First-principles data

r2SCAN run on WMo3 (Fm-3m, no. 225) finished: volume of the unit cell = 251.4 Å³, number of formula units Z = 4
PBEsol run on GeIn2S2Te2 (I-4m2, no. 119) finished: volume of the unit cell (Z = 2) = 347.4 Å³